Simulation summary

- potassium peroxide (space group P6<sub>3</sub>/mmc, no. 194): DFT (PBEsol) unit-cell volume (8 atoms) 140.9 Å³
- Ag<sub>3</sub>NbS<sub>3</sub>Se (space group R3m, no. 160): DFT (LDA) unit-cell volume (hexagonal axes) 607.0 Å³, number of formula units Z 3
- ordered Bi<sub>2</sub>Te<sub>0.5</sub>S<sub>2.5</sub> (space group P2<sub>1</sub>/m, no. 11): r2SCAN+rVV10 unit-cell volume 559.8 Å³, number of atoms in the cell 20
- NbFe3 (space group Fm-3m): DFT (PBE) unit-cell volume 204.9 Å³, number of formula units Z 4, volume per atom 12.81 Å³
- InGaTe<sub>3</sub> (space group P6<sub>3</sub>/mmc, no. 194): MACE-MPA-0 (machine-learned potential) unit-cell volume 327.2 Å³, number of atoms in the cell 10
- MgPd<sub>4</sub>Ag<sub>4</sub> (space group I4/mmm, no. 139): EAM (force field) unit-cell volume (18 atoms) 295.9 Å³
- Ag2Ga2Te3S (space group C2): r2SCAN+rVV10 unit-cell volume (16 atoms) 441.8 Å³, volume per atom 27.61 Å³
- Ge<sub>5</sub>P<sub>6</sub> (space group C2/m, no. 12): hybrid DFT (HSE06) unit-cell volume (Z = 4) 1056 Å³
- CoNiSi<sub>4</sub> (space group R-3m, no. 166): DFT (PBEsol) unit-cell volume (hexagonal axes) 227.5 Å³, number of formula units Z 3
- BaLaMgRuO<sub>6</sub> (space group F-43m, no. 216): DFT (r2SCAN) unit-cell volume (40 atoms) 503.2 Å³
- MgS (space group P63mc): MACE-MPA-0 (machine-learned potential) unit-cell volume 278.6 Å³, number of atoms in the cell 12
- gallium(III) phosphide: DFT (PBE) unit-cell volume 166.6 Å³, number of atoms in the cell 8
- ordered Al<sub>0.5</sub>Ga<sub>0.5</sub>B<sub>2</sub> (space group Fmm2, no. 42): DFT (PBEsol) unit-cell volume (96 atoms) 860.6 Å³
- RuMo<sub>2</sub>Al (space group Fm-3m, no. 225): DFT (r2SCAN) unit-cell volume (Z = 4) 238.2 Å³
- HfLu<sub>2</sub>Au (space group P4/mmm, no. 123): r2SCAN+SOC unit-cell volume (Z = 1) 92.66 Å³
- CuInSn (space group I4mm): rev-vdW-DF2 unit-cell volume 126.5 Å³, number of formula units Z 2